* Fe$_2$O$_{24}$P$_6$SbTi$_3$ in P1: r²SCAN+U net magnetization 0.25 μB per atom
* Lu$_5$O$_{12}$Tc$_2$ in C2/m: DFT (r2SCAN) effective mass of electrons 2.80 m₀
* Li$_2$SbSe$_2$Te$_2$Y in P2/m: DFT (PBEsol) bulk modulus K 38 GPa
* Ba$_2$NiO$_6$Ru in Fm$\bar{3}$m: r²SCAN+U net magnetization 0.40 μB per atom
* B$_4$O$_7$Pb in Pmn2$_1$: DFT (r2SCAN) largest component of the Pockels tensor 3.09 pm/V, (n³r)_max 22.0 pm/V, highest n³r normalized by the relative permittivity in the field direction 1.37 pm/V
* C$_9$H$_{11}$N$_3$O$_3$S$_2$ in P$\bar{1}$: r²SCAN+rVV10 hole mass m$_h$ at 7° off the b-axis 4.2 m₀, hole effective mass m$_h$* at 21° to the [1$\bar{1}$$\bar{1}$] axis 11 m₀, hole effective mass m$_h$* at 22° to the [1$\bar{1}$1] axis 18 m₀
* Bi$_6$Ca$_3$HfZr$_2$ in C2/m: DFT (LDA) N(E) within ~0.4 eV of E$_F$ 0.350 states/eV per atom
* BaCa2MgSi2O8 in P-3, at 600 K: DFT (r2SCAN) lattice heat conductivity 2.0 W/m-K, isotopically pure κ$_{ph}$ 2.0 W/m-K, κ$_{ph}$ with boundary scattering for 100 nm grains 1.8 W/m-K, lattice thermal diffusivity 0.65 mm²/s, constant-volume heat capacity 3.01 MJ/(m³ K), specific-heat-weighted anharmonic phonon linewidth in percent of frequency 4.7
* PdPtZn$_{10}$ in C2/m: HISS mean atomic volume 14.2 Å³/atom
* L12 AlZr$_3$: revPBE+D3 net magnetization 0.00 μB per atom
* AgZr2(PO4)3 in R-3c: DFT (r2SCAN) EFG V$_{zz}$ (P) 0.34 ×10²¹ V/m², asymmetry parameter of the electric field gradient at P 0.43
* Cl4GeNaTl in #11: r²SCAN+rVV10 E above hull 102 meV atom⁻¹, cohesive energy per atom 3.13 eV per atom, D$_{calc}$ 3.71 g cm⁻³, formation energy with SOC -1.274 eV per atom
* B$_2$ClO$_4$Pr in P$\bar{1}$, at 600 K: DFT (r2SCAN) lattice heat conductivity 2.6 W/m-K, isotopically pure κ$_{ph}$ 2.6 W/m-K, κ$_{ph}$ with boundary scattering for 100 nm grains 2.4 W/m-K, lattice thermal diffusivity 0.98 mm²/s, constant-volume heat capacity 2.61 MJ/(m³ K), specific-heat-weighted anharmonic phonon linewidth in percent of frequency 5.2
* GeLa$_2$Rh$_3$ in R$\bar{3}$m, -1.5% biaxial strain in the (0001) plane: hybrid DFT (HSE06) lowest ω$_{opt}$(Γ) (< 0 if imaginary) 76.44 cm-1
* GaInO$_4$Zn in P2/m, vacancy-Mg pair ($\mathrm{V_{Zn}}$–$\mathrm{Mg_{Zn}}$), an ordered alloy: hybrid DFT (HSE06) (remark: the host may rearrange around Mg_Zn–v_Zn(+1); a lower state of Mg_Zn–v_Zn(+1) may be missing) spin magnetic moment in the +1 charge state 1 Bohr magnetons
* YAl3C3 in P63/mmc: DFT (r2SCAN) 11 component of the elastic stiffness tensor in Voigt notation 365 GPa, 12 component of the elastic stiffness tensor in Voigt notation 83.6 GPa, 13 component of the elastic stiffness tensor in Voigt notation 68.5 GPa, 33 component of the elastic stiffness tensor in Voigt notation 338 GPa, 44 component of the elastic stiffness tensor in Voigt notation 155 GPa
* GaHfMgZn in Pmmm: DFT (PBEsol) lowest ω$_{opt}$(Γ) (< 0 if imaginary) 117.8 cm-1
* Ca3Cr2Ti3O12 in Ia-3d, at 300 K: r²SCAN+U upper cut-off frequency enclosing 50% of the integrated spectral thermal conductivity κ(ω) for 100 nm grains 82 cm-1, upper cut-off frequency enclosing 90% of the integrated spectral thermal conductivity κ(ω) for 100 nm grains 225 cm-1
* Nb$_4$O$_5$ in P4$_2$/nmc, (001) slab, terminated by 2 Nb, with 5 O beneath, from the bulk band edges: DFT (r2SCAN) E$_{vac}$ − E$_{CBM}$ 3.81 eV
* K$_2$MnO$_{11}$U$_3$ in R$\bar{3}$c: r²SCAN+U mean Mn spin moment together with the spin it induces in its surroundings 5 Bohr magnetons
* BaO$_6$ in C2/c: DFT (r2SCAN) band gap pressure coefficient -80.8 meV/GPa, calculated band gap volume deformation potential 1.92 eV, calculated hydrostatic deformation potential of the lowest direct gap (dE/d ln V) 1.04 eV, logarithmic volume derivative of the magnetic moment 0.04, incompressibility K 23.8 GPa
* HfPu$_2$Rb$_2$Se$_6$ in C2/m: r²SCAN+rVV10 shifted to the HSE06 gap long-wavelength refractive index 2.30, ε$_{inf}$ 5.29, 589 nm refractive index 2.50, Δn(λ → ∞) 0.306, double refraction for 589 nm light 0.503, direct absorption onset at α = 1 μm⁻¹ 2.41 eV
* CrGaMoO$_6$ in P4$_2$nm: r²SCAN+U average Ga Bader charge 2.06 e, average Cr Bader charge 1.93 e, average Mo Bader charge 2.97 e, average O Bader charge -1.16 e
* FeK$_2$O$_3$ in C2/c: r²SCAN with spin–orbit coupling magnetocrystalline anisotropy K 0.53 MJ/m³, E$_{MAE}$ 0.31 meV per magnetic atom
* In$_2$OSc$_6$ in Fm$\bar{3}$m: DFT (r2SCAN) logarithmic volume derivative of the magnetic moment 0.30, incompressibility K 82.1 GPa
* Ba$_2$Cu$_5$Zn$_{12}$ in R$\bar{3}$m: DFT (r2SCAN) partial DOS of Ba 5d states at E$_F$ per eV and Ba atom 0.82, partial DOS of Cu 3d states at E$_F$ per eV and Cu atom 0.073, partial DOS of Zn 3d states at E$_F$ per eV and Zn atom 0.007
* C$_{21}$H$_{15}$NS in P$\bar{1}$: r²SCAN+rVV10 hole effective mass m$_h$* at 17° from the b* axis 6.7 m₀, hole effective mass m$_h$* at 15° to the [101] axis 18 m₀, hole effective mass m$_h$* at 26° to the [10$\bar{1}$] axis 46 m₀
* Br$_6$PRb in C2/m, +1.5% biaxial strain in the (001) plane: DFT (LDA) lowest ω$_{opt}$(Γ) (< 0 if imaginary) 14.59 cm-1
* AgGa$_2$Sc in P4/mmm: DFT (r2SCAN) shortest Ag–Ga distance 2.90 Å, shortest Sc–Ga distance 2.90 Å
* O$_8$Pd$_3$Sb in R$\bar{3}$m: DFT (r2SCAN) EFG V$_{zz}$ (Sb) -10.8 ×10²¹ V/m², asymmetry parameter of the electric field gradient at Sb 0.00, magnitude of the Sb quadrupole coupling constant 142 MHz, max. NQR freq. (Sb) 42.6 MHz
* AlC$_2$Hf$_4$Ru in P$\bar{6}$m2: MS1 formation energy per atom -0.64 eV per atom
* Zr2Ru4SnGe in P4/mmm: r²SCAN+rVV10 mean atomic volume 15.8 Å³/atom